Calculated properties

At the r2SCAN level, Sc5Pd4Au [P4/mmm] shows an unscreened free-carrier plasma energy ħω_p of 6.08 eV, a lowest of the three principal unscreened plasma energies of 5.73 eV, a ħω of the lowest plasmon of 10.97 eV, a negative of the ratio of the real to the imaginary part of the permittivity at 633 nm of 0.93, a fraction of incident sunlight absorbed by an opaque specimen of 37 % and a visible light transmittance of a 10 nm film of 60 %.
At the r2SCAN level, NaCu2CmF8 [I422] shows an ab-plane effective electron mass of 5.2 m_0 and an effective electron mass in the c direction of 1.8 m_0.
At the HSE06 level, C12H18Br2 [P21/c] shows a theoretical band gap of 5.67 eV.
At the r2SCAN level, LaMgRu [C2/m] shows a ρλ along the worst axis of 37.3 ×10⁻¹⁶ Ω m².
At the r2SCAN level, KGdTa2O7 [P4/mmm] shows a magnitude of e²qQ/h at the Gd site of 141 MHz, a highest pure quadrupole resonance frequency of gadolinium of 70.5 MHz, an electric field gradient (EFG) Vzz at tantalum nuclei of -15.3 ×10²¹ V/m², a tantalum electric field gradient (EFG) asymmetry parameter of 0.00, a magnitude of e²qQ/h at the Ta site of 1176 MHz and a highest pure quadrupole resonance frequency of tantalum of 252 MHz.
According to r2SCAN, YCuAl2 [Cmcm] has a DOS at EF of 0.49 per eV per atom.
According to LDA, MgCd3Te4 [P3m1] (uniaxial strain ε = -1% along [1-100]) has a theoretical band gap of 0.71 eV.
At the r2SCAN level, Sc3BiSeS [Pmmn] (2 + 2 superlattice) shows a volume of 21.8 Å³ per atom.
According to r2SCAN, Pt6GaBi [P4/mmm] has a Fermi-level density of states g(EF) in the presence of SOC of 0.52 per eV per atom.
At the r2SCAN level, Hf4MnIr3 [I4/mmm] shows a mean ε2 over 800–2500 nm (interband only, no Drude term) of 34.
At the r2SCAN level, Ca3Ta3VN8 [R-3m] shows a magnetization of 0.081 T and a P(EF) of 55 %.
According to r2SCAN, maleevite (BaSi2B2O8) has a largest phonon frequency in the Brillouin zone of 1218 1/cm, a frequency of the highest longitudinal optical (LO) mode at the Γ point of 1218 1/cm, a first moment of the normalized phonon density of states of 569 1/cm, a TD derived from the average phonon frequency of 1092 K, a maximum phonon gap width Δω_max of 32 1/cm and a phonon zero-point energy EZP of 105.8 meV per atom.